Calculated properties

PbB2ZrS3O3 (P1) was studied in SevenNet-l3i5 (machine-learned potential), where its transverse speed of sound in a polycrystal equals 2.119 km/s and its elastic Debye temperature equals 267.9 K.
Within r2SCAN, ScCoSb (No. 216) is found to have an absorption of a small sphere in water (400 to 700 nm) of 10 μm²/μm³ and an absorption of a small sphere in water (700 to 1350 nm) of 9.1 μm²/μm³.
Sr4PbO5 (No. 79) was studied in r2SCAN, where its volume equals 17.4 Å³ per atom.
Within r²SCAN+rVV10, K2In2Se3 (No. 12) is found to have an electrons per atom (filled shells, K 3p) of 6.0, a band centre from the valence band top (filled shells, K 3p) of -13.71 eV, an electrons per atom (filled shells, In 5s) of 1.1, a band centre from the valence band top (filled shells, In 5s) of -5.37 eV, an electrons per atom (filled shells, In 5p) of 1.7 and an electrons per atom (filled shells, Se 4p) of 4.8.
Within r²SCAN + spin-orbit coupling, mobile holes (h⁺) in Ga2TaSbO8 (No. 65) is found to have a Seebeck coefficient at 600 K (doping 1e+18 per cm³) of 652 μV/K, a Seebeck coefficient at 600 K (doping 1e+19 per cm³) of 454 μV/K, a Seebeck coefficient at 600 K (doping 1e+20 per cm³) of 261 μV/K and a Seebeck coefficient at 600 K (doping 1e+21 per cm³) of 106 μV/K.
Mo2SeS3 (No. 156) was studied in r²SCAN+rVV10, where its bulk modulus equals 56 GPa.
Cs2SrPuO4 (No. 10) was studied in r2SCAN, where its computed band gap equals 1.37 eV.
Pt8Cu2Al (No. 12) was studied in r2SCAN, where its interband ε2 (3 eV) equals 13 and its interband ε2 (5 eV) equals 5.2.
strontium trisulfide (SrS3) (No. 41) was studied in HSE06, where its computed band gap equals 2.20 eV.
Within r2SCAN, Ba2AsVN4 (P4mm) (on the lattice of Ba2PVN4) is found to have a computed band gap of 0.00 eV.
PmSmO2Cl2 (P4mm) was studied in r2SCAN, where its hole mass (in the ab plane) equals 1.6 m_e and its hole mass (along c) equals 6.0 m_e.
Within r2SCAN, La2Au4GaSn3 (No. 115) is found to have a colour CIELAB (L*) of 79, a colour CIELAB (a*) of 1, a colour CIELAB (b*) of 2 and a colour CIELAB (C*) of 2.
Ga4BP5 (No. 119) was studied in MACE-MPA-0 (machine-learned potential), where its volume equals 18.8 Å³ per atom.
Within r²SCAN+rVV10, Tl3Y2BiSe6 (C2/m) is found to have an energy above hull of 2 meV/atom, a cohesive energy of 4.11 eV/atom, a density of 7.05 g/cm³ and a formation energy with spin-orbit coupling of -1.176 eV/atom.
Within r²SCAN+rVV10 shifted to the HSE06 gap, Tl2InPaCl8 (No. 10) is found to have a computed onset above band gap of 0.39 eV, a direct absorption at 589 nm of 0.0090 per μm and an efficiency of an ideal solar cell 0.5 μm thick by direct absorption of 12.0 %.
Within r2SCAN, UPdSb (No. 194) is found to have a volume of 23.7 Å³ per atom.